First-principles data

DFT-PBEsol run on antifluorite dipotassium telluride finished: incompressibility = 14 GPa
r²SCAN+rVV10 run on KOH·3H2O [Cmm2] finished: calculated band gap Eg = 5.2 eV